At the r2SCAN+rVV10 level, C9H7ClO2 (P21/c) shows a volume of the unit cell of 718.2 Å³ and a number of formula units Z of 4.

At the DFT-HSE06 level, calcium lead copper oxide (Ca7PbCu8O16) (#123) shows a volume of the unit cell of 385.0 Å³, a number of atoms in the cell of 32 and a volume per atom of 12.03 Å³.

According to PET-MAD-S 1.6 (machine-learned potential), the Ti-Pd-Bi compound TiPd6Bi (#123) has a volume of the unit cell (Z = 1) of 129.1 Å³.

According to Stillinger-Weber (force field), Cd3SeTe2 (P3m1) has a volume of the unit cell of 190.8 Å³ and a number of atoms in the cell of 6.